PrIrGe (space group Pnma) / r²SCAN / magnetic moment 0.7 μB/atom
AlAsO4 (space group Cmmm) / r²SCAN / magnetic moment 0.0 μB/atom
Y2NiIr4Si3 (space group P-4m2) / r²SCAN / magnetic moment 0.0 μB/atom
MnBi2 (space group Pnnm), on the lattice of MnSb2 / PBEsol / magnetic moment 0.3 μB/atom